1. Cu2In2Te3S (space group C2): optPBE-vdW mixing enthalpy with respect to I-42d CuInS2 and I-42d CuInTe2 17.63 meV/atom